DFT results

With optB88-vdW, we obtain for TiW₃S₄Se₄ (No. 156) a DOS within ~0.4 eV of EF of 0.137 states/eV per atom.